Computed values

Within r2SCAN, Ti2Mn3Si4 (Cmce, No. 64) is found to have a Drude plasma frequency of 2.55 eV, a square root of the mean-square Fermi velocity of 2.61 ×10⁵ m/s, a ρλ of 21.1 ×10⁻¹⁶ Ω m², a minimum plasma energy ħω_p of 2.24 eV, a largest principal plasma frequency of 2.80 eV and an electrical resistivity times electron mean free path (ρ·λ) for transport along the best axis of 18.5 ×10⁻¹⁶ Ω m².
CaLaNi17 (R3m) was studied in r2SCAN, where its Drude plasma frequency equals 3.14 eV, its square root of the mean-square Fermi velocity equals 2.27 ×10⁵ m/s, its ρλ equals 14.8 ×10⁻¹⁶ Ω m², its minimum plasma energy ħω_p equals 3.00 eV, its largest principal plasma frequency equals 3.39 eV and its electrical resistivity times electron mean free path (ρ·λ) for transport along the best axis equals 12.1 ×10⁻¹⁶ Ω m².
FeNbN (P4/nmm) was studied in r2SCAN, where its Drude plasma frequency equals 4.85 eV, its square root of the mean-square Fermi velocity equals 6.11 ×10⁵ m/s, its ρλ equals 13.7 ×10⁻¹⁶ Ω m², its minimum plasma energy ħω_p equals 2.41 eV, its largest principal plasma frequency equals 5.68 eV and its electrical resistivity times electron mean free path (ρ·λ) for transport along the best axis equals 10.3 ×10⁻¹⁶ Ω m².
Within r²SCAN+U, BaFeO3 (P63/mmc) is found to have a Drude plasma frequency of 0.43 eV, a square root of the mean-square Fermi velocity of 1.37 ×10⁵ m/s, a ρλ of 383 ×10⁻¹⁶ Ω m², a minimum plasma energy ħω_p of 0.11 eV, a largest principal plasma frequency of 0.52 eV and an electrical resistivity times electron mean free path (ρ·λ) for transport along the best axis of 264 ×10⁻¹⁶ Ω m².
Within r2SCAN, Y12ScC7 (R-3, No. 148) is found to have a Drude plasma frequency of 1.25 eV, a square root of the mean-square Fermi velocity of 1.81 ×10⁵ m/s, a ρλ of 61.0 ×10⁻¹⁶ Ω m², a minimum plasma energy ħω_p of 1.16 eV, a largest principal plasma frequency of 1.40 eV and an electrical resistivity times electron mean free path (ρ·λ) for transport along the best axis of 50.1 ×10⁻¹⁶ Ω m².
Within r2SCAN, ScNi3Ga2 (P6/mmm, No. 191) is found to have a Drude plasma frequency of 5.19 eV, a square root of the mean-square Fermi velocity of 5.47 ×10⁵ m/s, a ρλ of 10.6 ×10⁻¹⁶ Ω m², a minimum plasma energy ħω_p of 3.53 eV, a largest principal plasma frequency of 7.47 eV and an electrical resistivity times electron mean free path (ρ·λ) for transport along the best axis of 5.73 ×10⁻¹⁶ Ω m².
Within r2SCAN, WFe4Pt5 (P4/mmm, No. 123) is found to have a Drude plasma frequency of 4.80 eV, a square root of the mean-square Fermi velocity of 4.68 ×10⁵ m/s, a ρλ of 10.9 ×10⁻¹⁶ Ω m², a minimum plasma energy ħω_p of 2.43 eV, a largest principal plasma frequency of 5.62 eV and an electrical resistivity times electron mean free path (ρ·λ) for transport along the best axis of 7.92 ×10⁻¹⁶ Ω m².
Ba3LaO4 (C2/m, No. 12) was studied in r2SCAN, where its Drude plasma frequency equals 3.52 eV, its square root of the mean-square Fermi velocity equals 6.46 ×10⁵ m/s, its ρλ equals 25.9 ×10⁻¹⁶ Ω m², its minimum plasma energy ħω_p equals 3.36 eV, its largest principal plasma frequency equals 3.66 eV and its electrical resistivity times electron mean free path (ρ·λ) for transport along the best axis equals 23.6 ×10⁻¹⁶ Ω m².
Within r2SCAN, LaMg5Pd2 (Immm) is found to have a Drude plasma frequency of 4.85 eV, a square root of the mean-square Fermi velocity of 5.86 ×10⁵ m/s, a ρλ of 13.4 ×10⁻¹⁶ Ω m², a minimum plasma energy ħω_p of 4.36 eV, a largest principal plasma frequency of 5.18 eV and an electrical resistivity times electron mean free path (ρ·λ) for transport along the best axis of 11.3 ×10⁻¹⁶ Ω m².
Ba8NiAu2Zn (P2/m, No. 10) was studied in r2SCAN, where its Drude plasma frequency equals 1.89 eV, its square root of the mean-square Fermi velocity equals 2.84 ×10⁵ m/s, its ρλ equals 41.9 ×10⁻¹⁶ Ω m², its minimum plasma energy ħω_p equals 1.78 eV, its largest principal plasma frequency equals 2.02 eV and its electrical resistivity times electron mean free path (ρ·λ) for transport along the best axis equals 36.6 ×10⁻¹⁶ Ω m².
Mg2Ag5Zn5 (C2/m) was studied in r2SCAN, where its Drude plasma frequency equals 7.14 eV, its square root of the mean-square Fermi velocity equals 11.6 ×10⁵ m/s, its ρλ equals 11.7 ×10⁻¹⁶ Ω m², its minimum plasma energy ħω_p equals 6.60 eV, its largest principal plasma frequency equals 7.85 eV and its electrical resistivity times electron mean free path (ρ·λ) for transport along the best axis equals 10.1 ×10⁻¹⁶ Ω m².
La4Ni3Ir (Pmm2, No. 25) was studied in r2SCAN, where its Drude plasma frequency equals 4.11 eV, its square root of the mean-square Fermi velocity equals 4.53 ×10⁵ m/s, its ρλ equals 13.9 ×10⁻¹⁶ Ω m², its minimum plasma energy ħω_p equals 3.00 eV, its largest principal plasma frequency equals 4.66 eV and its electrical resistivity times electron mean free path (ρ·λ) for transport along the best axis equals 11.1 ×10⁻¹⁶ Ω m².
LaAg2Sb2 (Cmcm) was studied in r²SCAN+rVV10, where its Drude plasma frequency equals 4.12 eV, its square root of the mean-square Fermi velocity equals 7.30 ×10⁵ m/s, its ρλ equals 23.5 ×10⁻¹⁶ Ω m², its minimum plasma energy ħω_p equals 2.12 eV, its largest principal plasma frequency equals 5.09 eV and its electrical resistivity times electron mean free path (ρ·λ) for transport along the best axis equals 16.4 ×10⁻¹⁶ Ω m².
Au9ZnIn2 (P-1) was studied in r2SCAN, where its Drude plasma frequency equals 6.06 eV, its square root of the mean-square Fermi velocity equals 10.1 ×10⁵ m/s, its ρλ equals 14.3 ×10⁻¹⁶ Ω m², its minimum plasma energy ħω_p equals 5.75 eV, its largest principal plasma frequency equals 6.32 eV and its electrical resistivity times electron mean free path (ρ·λ) for transport along the best axis equals 13.6 ×10⁻¹⁶ Ω m².
CrCu3Au12 (P4/mmm) was studied in r2SCAN, where its Drude plasma frequency equals 6.42 eV, its square root of the mean-square Fermi velocity equals 9.12 ×10⁵ m/s, its ρλ equals 11.6 ×10⁻¹⁶ Ω m² and its transport spin polarization Pt equals 10 %.
Within r2SCAN, La3RhSi2 (Pnma, No. 62) is found to have a Drude plasma frequency of 1.06 eV, a square root of the mean-square Fermi velocity of 2.48 ×10⁵ m/s, a ρλ of 112 ×10⁻¹⁶ Ω m², a minimum plasma energy ħω_p of 0.86 eV, a largest principal plasma frequency of 1.32 eV and an electrical resistivity times electron mean free path (ρ·λ) for transport along the best axis of 78.3 ×10⁻¹⁶ Ω m².